Simulation summary

Nb8O3(PO4)(P2O7)7 (No. 1)
functional: r2SCAN meta-GGA
unit cell volume: 1073 Å³
number of atoms in the cell: 79
volume per atom: 13.58 Å³